First-principles data

Task: estimate the GLLB-SC result for Mo₃S₆Se₄W₂ (space group Cm).
Answer: hole mass (harmonic mean over directions) 0.839 m_e

Q: What does r²SCAN give for AsO₆SnTa (space group P312)?
A: The hole mass (harmonic mean over directions) is 1.500 m_e.

Task: estimate the LDA result for Ag3AsS4 (space group Pmn21).
Answer: hole mass (harmonic mean over directions) 0.449 m_e

Q: What does PBEsol give for CdPbSSe (space group R3m)?
A: The hole mass (harmonic mean over directions) is 0.688 m_e.

Q: What does optB88-vdW give for SrCaZn2Cl8 (space group I-4)?
A: The hole mass (harmonic mean over directions) is 1.684 m_e, the shear modulus (Hill average) is 15.24 GPa, the Young's modulus (Hill average) is 40.61 GPa, the highest zone-centre vibration of the computed cell is 287.4 cm⁻¹, the Poisson's ratio (Hill average) is 0.332 and the longitudinal speed of sound in a polycrystal is 4.453 km/s.

Q: What does HSE06+D3 give for C₁₆H₁₂N₈Te₂ (space group P1̄) (remark: doubtful)?
A: The hole mass (harmonic mean over directions) is 3.959 m_e.

Q: What does WC give for CdIn₂N₈P₂Zn₃ (space group P1)?
A: The hole mass (harmonic mean over directions) is 0.964 m_e.

Task: estimate the MS-PBEl result for the lead zinc selenide PbZnSe₂ (space group R3m).
Answer: hole mass (harmonic mean over directions) 0.662 m_e

Task: estimate the AK13 result for InGa2Al3As6 (space group P3m1) (+0.8% uniaxial strain along [11-20]).
Answer: hole mass (harmonic mean over directions) 0.377 m_e

Task: estimate the GLLB-SC result for Al₂SSe₂ (space group Cc) (-1% uniaxial strain along [001]).
Answer: hole mass (harmonic mean over directions) 0.917 m_e

Q: What does r²SCAN give for Ag₂CdS₄Si (space group I4̄2m)?
A: The hole mass (harmonic mean over directions) is 0.973 m_e.

Task: estimate the PBEsol result for ZnMoO4 (space group I41/a).
Answer: hole mass (harmonic mean over directions) 3.131 m_e and highest zone-centre vibration of the computed cell 849.4 cm⁻¹

Q: What does r²SCAN give for the barium indium oxide Ba₃In₄O₉ (space group R32) (remark: doubtful)?
A: The hole mass (harmonic mean over directions) is 1.594 m_e.

Q: What does N12 give for the cesium rubidium scandium oxide CsRbSc₂O₄ (space group P6̄m2)?
A: The hole mass (harmonic mean over directions) is 1.534 m_e.

Task: estimate the r2SCAN+D3(BJ) result for beryllium telluride (BeTe) (space group P3̄m1).
Answer: hole mass (harmonic mean over directions) 0.364 m_e

Task: estimate the LDA result for the rubidium niobium selenide Rb₃NbSe₄ (space group I4̄3m).
Answer: hole mass (harmonic mean over directions) 1.092 m_e

Task: estimate the r²SCAN result for the lead cadmium telluride Pb₆CdTe₇ (space group I4/mmm).
Answer: hole mass (harmonic mean over directions) 0.224 m_e

Q: What does LDA give for Cs4TlCl5 (space group I4) (remark: doubtful)?
A: The hole mass (harmonic mean over directions) is 1.607 m_e.

Task: estimate the r²SCAN result for AuClI₂Rb₄ (space group P1̄) (remark: doubtful).
Answer: hole mass (harmonic mean over directions) 3.514 m_e

Q: What does r²SCAN give for the cesium barium telluride Cs₂BaTe₂ (space group Ibam)?
A: The hole mass (harmonic mean over directions) is 1.135 m_e.

Q: What does GLLB-SC give for Pb2TiO4 (space group I4/mmm) (on the lattice of Ca2TiO4)?
A: The hole mass (harmonic mean over directions) is 0.455 m_e.

Q: What does PBEsol give for ZnAl2O4 spinel (space group Fd-3m) (-0.5% uniaxial strain along [110]) (remark: doubtful)?
A: The hole mass (harmonic mean over directions) is 0.884 m_e.

Task: estimate the GLLB-SC result for a 2D sheet of cadmium(II) iodide (CdI₂).
Answer: hole mass (harmonic mean over directions) 0.718 m_e

Task: estimate the PBEsol result for GeMg₄O₃S₂ (space group Cm).
Answer: hole mass (harmonic mean over directions) 0.801 m_e